Computed values

aragonite calcium carbonate [Pnma], start: r²SCAN / GW (G0W0@r2SCAN) / calculated band gap 8.00 eV
Ni₁₁O₁₂ [C2] / r2SCAN+U / calculated band gap 0.27 eV
CsReCl6 [C2/c] / hybrid DFT (HSE06) / calculated band gap 0.77 eV
CsCO2N4 [P-1] / hybrid DFT (HSE06) / calculated band gap 2.67 eV
TlAgCa₂Br₆ [R3] / hybrid DFT (HSE06) / calculated band gap 4.38 eV
Rb₂Ge₄O₇ [P-3m1] / hybrid DFT (HSE06) / calculated band gap 4.45 eV
CaSnSe₃ [R-3] / hybrid DFT (HSE06) / calculated band gap 1.61 eV
VCr₇ [I4/mmm], under an applied pressure of 6 GPa / HISS / calculated band gap 0.00 eV